Simulation summary

C18H15N3O4 in P-1, #2 / r2SCAN+rVV10 / mean electron mass: 9.50 m_e
CoCa2TeO6 in P2_1/c, #14 / r2SCAN+U / mean electron mass: 0.55 m_e
HgSr2I4 in R-3m, #166 / r2SCAN+rVV10 / mean electron mass: 0.84 m_e
La2S2HF in Ama2, #40 / DFT (PBEsol) / mean electron mass: 0.43 m_e
NaRaRhF6 in P312 / DFT (r2SCAN) / mean electron mass: 9.70 m_e
SrMgSi2P4 in I-4 / DFT (r2SCAN) / mean electron mass: 0.42 m_e
C3H6N8 in P-1, at 4 GPa / HSE06+D3(BJ) / mean electron mass: 3.55 m_e
Tl5PS4F2 in Amm2 / r2SCAN+rVV10 / mean electron mass: 0.48 m_e
CrBaO4 in Cmcm, #63 / DFT (r2SCAN) / mean electron mass: 1.70 m_e
fergusonite NbCeO4 / r2SCAN+U / mean electron mass: 2.10 m_e
MnSb2O4 in P42/mbc / r2SCAN+U / mean electron mass: 1.20 m_e
CaSr2Rb3Cl9 in P-3m1, #164 / r2SCAN+rVV10 / mean electron mass: 0.45 m_e
Al2NiO4 in P4_122, #91 / r2SCAN+U / mean electron mass: 6.60 m_e
Ga3SiCN3 in Pm, #6 / DFT (r2SCAN) / mean electron mass: 0.26 m_e
Lu3Se4O12F in P6_3, #173 / DFT (r2SCAN) / mean electron mass: 6.80 m_e
BiLi2Na in Fm-3m, #225 / DFT (r2SCAN) / mean electron mass: 0.27 m_e